Compound & Space group & Method & Result \\
\hline
calcium copper germanide (Ca₂CuGe₃) & Pmm2 & r2SCAN & CIE L* 72; CIE a* -2; color parameter b* -4; colour coordinate C* (CIELAB) 5 \\
LiCuNp₂O₂Se₂ & P4̄m2 & r²SCAN shifted to the HSE06 gap & calculated energy difference ΔE (absorption onset minus band gap) 0.10 eV; direct optical absorption onset E_onset at 10 μm⁻¹ 2.57 eV; direct absorption coefficient at 589 nm 0.00 per μm; ideal solar cell efficiency η (thickness L = 0.5 μm, direct absorption) 13.7 % \\